DFT results

compound; symmetry; method; result
Sr4RhZn3 intermetallic; Pmm2; r2SCAN meta-GGA; "elastic constant (C11) 58.3 GPa; elastic constant (C12) 16.7 GPa; elastic constant (C13) 23.3 GPa; elastic constant (C22) 45.5 GPa; elastic constant (C23) 25.4 GPa; elastic constant (C33) 33.2 GPa"
Fr2Np2O7; C2/m; r2SCAN meta-GGA; elastic constant (C46) 0.1 GPa
SrCuSn4 intermetallic; P21/m; r2SCAN meta-GGA; "elastic constant (C44) 10.5 GPa; elastic constant (C55) 23.4 GPa; elastic constant (C66) 24.9 GPa; elastic constant (C15) -0.4 GPa; elastic constant (C25) -0.3 GPa; elastic constant (C35) -0.1 GPa"
C8H6AgN3; P21/c; r2SCAN+rVV10; elastic constant (C46) -2.8 GPa
titanium tungsten silicide TiWSi; Pnma; r2SCAN meta-GGA; "elastic constant (C44) 129 GPa; elastic constant (C55) 113 GPa; elastic constant (C66) 155 GPa"
C8H8EuNO9; P-1; r2SCAN+rVV10; "elastic constant (C45) 2.4 GPa; elastic constant (C46) -0.9 GPa; elastic constant (C56) -1.2 GPa"
zinc tantalum nitride Zn2TaN3; Cmc21; r2SCAN meta-GGA; "elastic constant (C11) 234 GPa; elastic constant (C12) 108 GPa; elastic constant (C13) 107 GPa; elastic constant (C22) 244 GPa; elastic constant (C23) 126 GPa; elastic constant (C33) 253 GPa"
barium iridium gallium boride BaIr2GaB; I4mm; r2SCAN meta-GGA; "elastic constant (C11) 209 GPa; elastic constant (C12) 58.4 GPa; elastic constant (C13) 44.8 GPa; elastic constant (C33) 89.7 GPa; elastic constant (C44) 33.3 GPa; elastic constant (C66) 87.2 GPa"